Simulation summary

derived from AFQMC on cohesion (with the RPA's size correction) predicts that hexagonal LiZnSb (P6₃mc, #186) has a correlation contribution to the cohesive energy of 1.28 eV per atom.